Computed values

| formula | space group | theory | remark | result | expt. |
|---|---|---|---|---|---|
| SrPd$_{2}$Ge$_{4}$ | C2/m, no. 12 | r²SCAN | - | density 6.86 g/cc; energy of cohesion 4.05 eV per atom; N(E$_{F}$) 0.452 per eV per atom | - |
| Li$_{4}$CoN$_{2}$ | Immm, no. 71 | r²SCAN | - | density 2.170 g/cc; nearest-neighbor distance averaged over all atoms 1.922 Å; lattice parameter along the a axis 3.431 Å; length of lattice vector b 5.132 Å | - |
| Cs4SiS4 | P42/nmc | r²SCAN | - | density 3.52 g/cc; decomposition energy (negative if stable) 17 meV/atom; energy of cohesion 3.50 eV per atom | - |
| AgCd$_{3}$ | P$\bar{6}$m2, no. 187 | r2SCAN+rVV10 | - | density 9.44 g/cc; decomposition energy (negative if stable) 24 meV/atom; energy of cohesion 1.82 eV per atom; N(E$_{F}$) 0.27 per eV per atom | - |
| Ba2NiZn | R3m | r2SCAN+rVV10 | - | density 4.78 g/cc; decomposition energy (negative if stable) 43 meV/atom; energy of cohesion 2.85 eV per atom; N(E$_{F}$) 0.62 per eV per atom | - |
| Cu$_{2}$MnSe$_{4}$ | Imma, no. 74 | r²SCAN | - | density 5.98 g/cc; decomposition energy (negative if stable) 51 meV/atom; energy of cohesion 3.38 eV per atom; N(E$_{F}$) 0.49 per eV per atom | - |
| Eu$_{2}$Co(SO$_{4}$)$_{2}$(TeO$_{3}$)$_{2}$ | P$\bar{1}$, no. 2 | r2SCAN+U | - | density 5.12 g/cc | - |
| a-In$_{32.3}$Zn$_{4.5}$Al$_{4.1}$O$_{59.1}$ | - | r2SCAN+rVV10 | a learned potential made the glass | density 6.51 g/cc | - |
| As$_{4}$Te$_{4}$ | P2$_{1}$/c, no. 14 | r2SCAN+rVV10 | - | density 5.55 g/cc; decomposition energy (negative if stable) 57 meV/atom; energy of cohesion 2.73 eV per atom | - |
| HgTe | F$\bar{4}$3m, no. 216 | LDA | - | density 8.18 g/cc; decomposition energy (negative if stable) -128 meV/atom; N(E$_{F}$) 0.01 per eV per atom | density = 8.07 g/cm³ (coloradoite, natural mineral, specific gravity) |
| a-GeSe (atomic ratio Ge:Se = 31:69) | - | a learned potential | - | density 3.882 g/cc; atomic number density 30.357 atoms/nm³; mean coordination number 2.628 | - |
| a-Hf–Al–Si–Y–O (11.2 at.% Hf, 10.9 at.% Al, 7.6 at.% Si, 6.5 at.% Y and 63.8 at.% O) | - | r2SCAN+rVV10 | a learned potential made the glass | density 5.45 g/cc | - |
| Zr$_{2}$MgIn | I4/mmm, no. 139 | r²SCAN | - | density 6.117 g/cc; nearest-neighbor distance averaged over all atoms 3.131 Å; lattice parameter along the a axis 4.428 Å; c lattice constant 8.904 Å; ⟨d$_{NN}$⟩ (Mg site, 12-fold coordination) 3.137 Å | - |
| MgSi$_{2}$P$_{2}$Cl$_{2}$ | R$\bar{3}$m, no. 166 | r2SCAN+rVV10 | - | density 2.37 g/cc; decomposition energy (negative if stable) 9 meV/atom; energy of cohesion 4.07 eV per atom | - |
| a-AsSbTe (atomic ratio As:Sb:Te = 21:32:47) | - | r2SCAN+rVV10 | a learned potential made the glass | density 5.81 g/cc | - |
| Cu$_{3}$ZrO$_{4}$ | C2/c, no. 15 | r²SCAN | - | density 5.68 g/cc; decomposition energy (negative if stable) 123 meV/atom; energy of cohesion 5.26 eV per atom | - |